DFT results

At the r2SCAN level, ScHfCu2Al4 [Amm2, no. 38] shows a mean interband ε″ (800–2500 nm) of 34.